Computed values

Calculations on tetragonal AlGa₂Ir₃ (P4/mmm) with AM05 yield a cell volume (Z = 1) of 81.47 Å³. With DFT-LDA, we obtain for ZrRuSb (F-43m) a unit-cell volume of 242.7 Å³ and a number of atoms in the cell of 12.